compound & space group & case & functional & result & experiment \\
\hline
WMo3 & P4/mmm & on the lattice of NbMo3 & GGA-PBE & density of states N(E) averaged over approximately E$_F$ ± 0.2 eV 0.587 states/eV per atom; average v$_F$ 5.772 10⁵ m/s & - \\
SiGe & Pmma & -1.5% biaxial strain in the (001) plane & GGA-PBEsol & mean atomic volume 20.9 Å³/atom & - \\
Tl2Ni2Te3 & I4/mmm & - & r²SCAN+rVV10 & mean atomic volume 25.7 Å³/atom & - \\
2H-molybdenum ditelluride & - & - & r²SCAN+rVV10 & theoretical density 7.57 g/cc; decomposition energy (negative if stable) -79 meV/atom; E$_{coh}$ per atom 3.98 eV/atom & density = 7.7 g/cm³ (hexagonal, 298 K), cohesive energy = 4.05 eV per atom (heats of formation) \\
tetragonal rubidium azide (RbN$_3$) & P4/mmm, #123 & under 8 GPa & SCAN & mean atomic volume 15.4 Å³/atom & - \\
wurtzite BeTe & P63mc & - & GGA-PBEsol & calculated direct band gap 2.753 eV & BeTe (zinc blende, F-43m): smallest direct gap = 4.1 eV (300 K, optical reflection) \\
monoclinic TeSeO$_4$ & P2$_1$, #4 & - & r²SCAN+rVV10 & lowest optical phonon frequency at Γ 40 cm⁻¹; highest zone-centre vibrational frequency including the LO shift 937 cm⁻¹; minimum eigenvalue of the static dielectric tensor 20.92 & - \\
KMnVO4 & P321 & gap: HSE06, wavelength: 589, thickness: 500 & an independent-particle absorption spectrum (r²SCAN+U, shifted to HSE06's gap) & constringence 20.0 & - \\
monoclinic VReO$_6$ & P2$_1$, #4 & - & HSE & calculated minimum vertical gap between the valence and conduction bands 2.75 eV & - \\
hexagonal RbGe$_3$NbO$_9$ & P$\bar{6}$c2, #188 & - & r²SCAN & heat of formation -2.15 eV/atom & - \\
monoclinic YBiO$_2$(TeO$_3$) & Cm, #8 & - & r²SCAN & net magnetization 0.00 μB/atom & - \\
PbThCl8 & Cm & - & r²SCAN+rVV10 & heat of formation -1.65 eV/atom & - \\